{"compound": "SbSBr", "space_group": "P3m1", "method": "r2SCAN+D4", "volume of the unit cell (Z = 1) [Å³]": 85.38}
{"compound": "CdZrCSe", "space_group": "P3m1", "method": "vdW-DF", "unit cell volume [Å³]": 98.10, "number of atoms in the cell": 4}
{"compound": "MnGeO4", "space_group": "Pmn21", "method": "r2SCAN+U", "cell volume V [Å³]": 111.5, "number of formula units Z": 2}
{"compound": "Ta2VCN2", "space_group": "P3m1", "method": "MACE-MPA-0 (machine-learned potential)", "conventional cell volume [Å³]": 62.38, "number of formula units Z": 1}
{"compound": "3R-MoS2", "space_group": "R3m", "method": "r2SCAN+D3(BJ)", "unit cell volume (hexagonal axes) [Å³]": 160.6, "number of formula units Z": 3}
{"compound": "KPdSn3", "space_group": "I4mm", "method": "r2SCAN meta-GGA", "unit cell volume (Z = 2) [Å³]": 269.5}
{"compound": "CsKTl2Cl4", "space_group": "I4/mmm", "method": "r2SCAN meta-GGA", "unit cell volume (16 atoms) [Å³]": 479.4}
{"compound": "Cs2LiTlBr6", "space_group": "Fm-3m", "method": "r2SCAN+rVV10", "cell volume (40 atoms) [Å³]": 1300}